First-principles data

CaSbS₂Br in No. 12 by r2SCAN+rVV10 → unit cell volume 531.6 Å³, number of formula units Z 4
C4H16N10O6Se in P-1 by r2SCAN+rVV10 → unit cell volume 654.2 Å³, number of formula units Z 2
Ta5Pt in Cmmm by WC → unit cell volume (Z = 2) 205.9 Å³
Au₃Cu₅ in No. 65 by MS1 → unit cell volume (Z = 2) 214.5 Å³
CsTlCu₂Cl₄ in No. 23 by DFT (PBEsol) → unit cell volume (16 atoms) 473.6 Å³, volume per atom 29.60 Å³
AuSiNS in C2/c by r2SCAN meta-GGA → unit cell volume 550.4 Å³, number of atoms in the cell 32
PtNi₅Al₆ in No. 65 by r2SCAN meta-GGA → unit cell volume (24 atoms) 293.3 Å³
RbCl₂ in No. 139 by SevenNet-l3i5+D3(BJ) (machine-learned potential) → unit cell volume 407.9 Å³, number of formula units Z 4
Fe5Ag2Pt2Ni in Pmm2 by DFT (PBEsol) → unit cell volume (Z = 1) 132.4 Å³
La(OH)3·5H2O in Cm by r2SCAN+rVV10 → unit cell volume (44 atoms) 419.3 Å³
Mo4SeTe7 in Pm by r2SCAN+rVV10 → unit cell volume 302.0 Å³, number of atoms in the cell 12, volume per atom 25.17 Å³
Y₂Zn₁₇ in No. 166 by r2SCAN meta-GGA → unit cell volume (hexagonal axes, 57 atoms) 880.6 Å³
SrZrO₃ in No. 11 by DFT (PBEsol) → unit cell volume 183.2 Å³, number of formula units Z 2
Ca₅Cd₃Br₁₆ in No. 8 by r2SCAN+rVV10 → unit cell volume (Z = 2) 1507 Å³
Na₂Li in No. 164 by DFT (PBEsol) → unit cell volume 185.2 Å³, number of atoms in the cell 6
RbNaLi₆Si₈O₂₀ in No. 10 by r2SCAN+rVV10 → unit cell volume 455.0 Å³, number of formula units Z 1